{"compound": "CoSnSb", "space_group": "Pmn21", "method": "r2SCAN", "volume of the conventional unit cell [Å³]": 120.7, "number of formula units Z": 2}
{"compound": "FePtNi", "space_group": "P-6m2", "method": "EAM (force field)", "volume of the unit cell [Å³]": 35.19, "number of atoms in the cell": 3}
{"compound": "antiperovskite InLu3N", "method": "PET-OMat-S (machine-learned potential)", "volume of the unit cell (5 atoms) [Å³]": 102.6}
{"compound": "Rb5RhTeO2", "space_group": "P4/mmm", "method": "r2SCAN", "conventional cell volume (Z = 1) [Å³]": 305.8}
{"compound": "nitryl chloride", "space_group": "P21, #4", "method": "optB86b-vdW", "unit cell volume (8 atoms) [Å³]": 141.0}
{"compound": "Rb2N2O3S3", "space_group": "Pm", "method": "AM05", "cell volume V [Å³]": 231.8, "number of formula units Z": 1, "volume per atom [Å³]": 23.18}
{"compound": "MoRe2O9", "space_group": "Cmmm, #65", "method": "PBEsol", "volume of the unit cell [Å³]": 352.7, "number of atoms in the cell": 24}
{"compound": "brannerite-type magnesium metavanadate", "space_group": "C2/m, #12", "method": "r2SCAN", "volume of the unit cell [Å³]": 202.3, "number of atoms in the cell": 18}